{"formula": "Ga2Mn2Si", "sg": "P-3m1", "case": "double counting: fixed, kelvin: 600", "xc": "r2SCAN+DMFT at 600 K with a fixed double counting, paramagnetic", "PM-state E_gap (DMFT) [eV]": 0.0}
{"formula": "CuAu-ordered GaSb0.5As0.5", "sg": "P-4m2", "case": "electrons", "xc": "HSE06 + SOC", "maximum power factor divided by relaxation time at room temperature with a Seebeck coefficient magnitude of at least 100 μV/K [×10¹⁰ W/(m K² s)]": 3.3, "maximum power factor divided by relaxation time at 600 K with a Seebeck coefficient magnitude of at least 100 μV/K [×10¹⁰ W/(m K² s)]": 11, "maximum power factor divided by relaxation time at 900 K with a Seebeck coefficient magnitude of at least 100 μV/K [×10¹⁰ W/(m K² s)]": 26}